Computed values

## tetragonal yttrium dibromide (I4/mmm)
r2SCAN+rVV10 results
volume: 26.5 A^3/atom